calcium metatantalate [P4/mmm] was studied in WC (remark: doubtful: it includes the strain energy of another functional's geometry), where its formation energy equals -3.02 eV/atom.
Within PBEsol, hcp Co [P63/mmc] (+1.5% shear strain between [1-100] and [0001]) (remark: without LO-TO splitting) is found to have a highest zone-center phonon of 267 cm-1.
Within r²SCAN, ZrZnGe [Pnma] is found to have a unscreened plasma energy of free electrons of 2.27 eV, a least unscreened plasma energy over polarisations of 2.10 eV, a lowest plasmon of 16.99 eV, a sunlight absorbed by an opaque piece of 45 %, a daylight through a 10 nm film of 22 % and a width of hyperbolic range of 0.00 eV.
the crystalline AlRu–amorphous HfO$_2$ interface, with 2 O/nm² at the interface was studied in r²SCAN (remark: a learned potential made the glass), where its work function of the parted electrode equals 4.814 eV and its unrelaxed work of separation equals 2.578 J/m².
Within HSE06, a neutral Al vacancy in TaCu2Al [P4/mmm] (32-atom cell, from the pure elements) (remark: doubtful: it includes the strain energy of another functional's geometry) is found to have a formation energy of 1.99 eV.
Ba$_2$SrAg [Cmcm] was studied in r²SCAN, where its nearest neighbours (Sr–Ag) equals 3.27 Å and its nearest neighbours (Ba–Ag) equals 3.49 Å.
ZnIn2VO6 [P1] was studied in r²SCAN+U, where its magnetic moment equals 0.10 μB/atom.
SrCuRuO$_5$ [C2/c] was studied in HSE06, where its theoretical least direct gap equals 0.69 eV.
Within r²SCAN, KPSSe$_2$ [Immm] (remark: without LO-TO splitting) is found to have a highest zone-center phonon of 520 cm-1.
the TaC (100) [Fm$\bar{3}$m]/B (01$\bar{1}$2) [R$\bar{3}$m] interface was studied in r²SCAN+rVV10, where its shortest distance across equals 1.64 Å and its interface dipole equals -1.22 eV.
Within r²SCAN+rVV10, KBiPdCl$_6$ [P312] is found to have an electron density of states mass of 8.4 m_e, an effective density of conduction states at 300 K of 6.1e+20 per cm³, a distance to the next conduction band of its spin of 0.00 eV, a hole mass of 18 m_e, a hole density of states mass of 13 m_e and an effective density of valence states at 300 K of 1.2e+21 per cm³.
Fm-3m ThP(100) on I41md TaP(001) was studied in r²SCAN+rVV10, where its shortest distance across equals 2.48 Å and its contact potential equals -1.70 eV.